Calculated properties

Task: estimate the DFT (PBEsol) result for orthorhombic CSi (space group I2₁2₁2₁, orthorhombic).
Answer: bulk modulus 192 GPa
When CSi (β (cubic), F-43m) is measured, the bulk modulus is 224 GPa.

Task: estimate the r²SCAN+rVV10 result for monoclinic In₃ScSe₆Y₂ (space group C2/m, monoclinic).
Answer: ⟨V_Bader⟩(Y) 15.2 Å3, ⟨V_Bader⟩(Sc) 11.1 Å3, ⟨V_Bader⟩(In) 27.9 Å3 and ⟨V_Bader⟩(Se) 33.1 Å3

Task: estimate the DFT (r2SCAN) result for monoclinic Ca₃Ga₄Sr₂ (space group P2₁/c, monoclinic).
Answer: G 16.4 GPa, E-modulus 41.5 GPa, transverse contraction ratio 0.27, crystallographic density Dx 3.51 g/cm^3, bulk modulus under hydrostatic loading 28.2 GPa and Ranganathan–Ostoja-Starzewski anisotropy index 1.9

Task: estimate the PBE0 result for triclinic Ba₃Ga₄O₉ (space group P1̄, triclinic).
Answer: calculated minimum direct energy gap 5.49 eV, calculated band gap with SOC 5.42 eV, crystallographic density Dx 5.16 g/cm^3 and decomposition energy (negative if stable) -29 meV/atom

Q: What does DFT (r2SCAN) give for tetragonal AuCoCu₂In₂ (space group P4̄m2, tetragonal)?
A: The density of states within about 0.2 eV of the Fermi energy is 0.439 states/eV per atom.

Q: What does r²SCAN+rVV10 give for tetragonal Cl₆Cs₂HgPt (space group I4/mmm, tetragonal)?
A: The conduction-band effective mass is 0.46 m0.

Q: What does revPBE give for BiCuOSe (space group P4/nmm)?
A: The V/N is 18.2 Å3/atom.

Task: estimate the DFT (r2SCAN) result for monoclinic Ni₅Ti₆V (space group P2/m, monoclinic).
Answer: volume dependence of the magnetic moment, ∂ln m/∂ln V 2.49 and bulk modulus under hydrostatic loading 146 GPa

Q: What does DFT (r2SCAN) give for Y6CoZn5 (space group Immm)?
A: The G is 38.8 GPa, the E-modulus is 97.2 GPa, the transverse contraction ratio is 0.25, the crystallographic density Dx is 5.75 g/cm^3, the bulk modulus under hydrostatic loading is 65.6 GPa and the Ranganathan–Ostoja-Starzewski anisotropy index is 0.41.

Task: estimate the r²SCAN+rVV10 result for the zinc tin antimonide (100)/copper aluminum ditelluride (001) interface, coincidence cell 2.
Answer: closest atomic contact across the interface 2.51 Å

Task: estimate the r²SCAN+rVV10 result for triclinic C₂₆H₄₆O₄ (space group P1̄, triclinic).
Answer: elastic stiffness constant C44 5.0 GPa, elastic stiffness constant C55 22.6 GPa, elastic stiffness constant C66 6.1 GPa, elastic stiffness constant C14 -0.8 GPa, elastic stiffness constant C15 18.3 GPa and elastic stiffness constant C16 -2.2 GPa

Task: estimate the DFT (r2SCAN) result for orthorhombic PbSe₄Sn₃ (space group Cmmm, orthorhombic) (remark: without LO-TO splitting).
Answer: maximum zone-center phonon frequency (no LO-TO splitting) 147 cm^-1